2H-InAs
functional: DFT-LDA
cell volume V (4 atoms): 109.0 Å³

NaInO2 in R-3m, No. 166
functional: r2SCAN+rVV10
cell volume V (hexagonal axes, 12 atoms): 146.6 Å³
volume per atom: 12.22 Å³

TiC in P-6m2
functional: PET-OMat-S (machine-learned potential)
cell volume V: 21.53 Å³
number of formula units Z: 1

Tm2O3 in R-3c
functional: r2SCAN meta-GGA
cell volume V (hexagonal axes): 411.3 Å³
number of formula units Z: 6